Calculated properties

With r2SCAN+SOC, we obtain for Ga2Te3 (#109) (remark: The undoped crystal's own electrons and holes change the coefficient by 10 μV/K or more up to 10¹⁸ per cm³ at 900 K, and the second set's often at heavier doping and lower temperature too. Those values hang on the gap, and on giving electrons and holes the same relaxation time. r2SCAN usually makes a gap too narrow. HSE06 gives these bands a gap of 1.41 eV) an intrinsic Seebeck coefficient at 600 K with DOS scattering of 447 μV/K and an intrinsic Seebeck coefficient at 900 K with DOS scattering of 285 μV/K. With HSE06+SOC, we obtain for CdAg2SiSe4 (#121) an intrinsic Seebeck coefficient at 900 K with DOS scattering of -749 μV/K.